Compound & Space group & System & Functional & Remark & Computed E$_{g}$ [eV] & observed \\
\hline
C$_{17}$H$_{15}$N$_{3}$S$_{2}$ & P-1 & - & DFT-HSE06 & - & 3.77 & - \\
CrCoPt$_{2}$ & P4/mmm & - & HSE12s & doubtful: the cell isn't fully relaxed & 0.00 & - \\
Ba$_{3}$O$_{2}$Br$_{2}$ & C2/m & - & DFT-HSE06 & - & 3.78 & - \\
CdO (cadmium oxide) & I4/m & ε_[100] = +3.6%, uniaxial & DFT (LDA) & doubtful: the gap is so narrow that the bands may be crossed or inverted & 0.13 & CdO (Fm-3m): optical gap 2.29 eV (polycrystal, direct, Burstein-shifted, electron concentration 0.9 to 1.6e20 cm-3, photocurrent quantum yield spectra) \\
ThCuPO & P4/nmm & - & DFT-r2SCAN & - & 0.00 & - \\
Si$_{16}$OS$_{31}$ & C2 & - & B3LYP & - & 4.83 & - \\
BiMgNi$_{2}$O$_{6}$ & R3 & - & r2SCAN+rVV10 & - & 0.00 & - \\
Zr3Se2 & I4/mmm & at 4.5 GPa & sX-LDA & - & 0.00 & - \\
Pt$_{4}$SeS$_{3}$ & I-42m & - & DFT-r2SCAN & - & 0.65 & - \\
LaAsS & Pnma & - & DFT-HSE06 & - & 0.63 & - \\
chalcopyrite beryllium silicon nitride & - & - & DFT-HSE06 & - & 4.87 & - \\
RuIrCo$_{6}$ & Pmm2 & - & DFT-PBEsol & - & 0.00 & - \\